- Y3Pt7Ga4 in C2/m: r²SCAN Im ε_inter at ħω = 3 eV 15, Im ε_inter at ħω = 5 eV 6.5
- AuPuF6 in P-1: r²SCAN energy above hull (E_hull) 56 meV per atom, cohesive energy Ec 4.26 eV/atom, mass density 8.63 g/cm³, spin-orbit-corrected formation energy per atom -2.785 eV/atom
- I4/mmm TiAl3(001) on C2/m Ga2O3(100): r²SCAN+rVV10 with HSE06 band edges (remark: this method failed a lab check: a barrier's change between two metals on one substrate) Schottky barrier height for electrons 0.09 eV, Schottky barrier height for holes 4.07 eV
- Y2ZrCo2 in Immm: r²SCAN (remark: metallic, and in good metals electrons carry most of the heat) B/G 2.30, longitudinal sound velocity vL 4.37 km s⁻¹, transverse sound velocity 2.30 km s⁻¹, average sound speed v_avg 2.57 km s⁻¹, Debye temp. 278 K, minimal lattice thermal conductivity (k_min) 0.66 W/(m K)
- ordered Sr0.5Ca0.5O in I41/amd: optB88-vdW (remark: without LO-TO splitting) highest phonon wavenumber at q = 0 (without LO–TO splitting) 355 1/cm
- Y8CoRhPd6Sb8 in F-43m, double counting: fixed, bands: pbesol, kelvin: 600: PBEsol+DMFT at 600 K with a fixed double counting proportion of states on the magnetic ions at the poorer edge of the DMFT band gap, defined as 0 if the gap is absent or set by a broad band 0.00 %
- hexagonal SrAl2O4 in P63, at 600 K: r²SCAN intragrain lattice thermal conductivity along a for a grain size of 100 nm 1.3 W/(m K), intragrain lattice thermal conductivity along b for a grain size of 100 nm 1.3 W/(m K), lattice thermal conductivity along the c axis within a single 100 nm grain 1.6 W/(m K)
- VP2O7 in P1: r²SCAN (remark: doubtful) calculated maximum gap around the Fermi energy 2.163 eV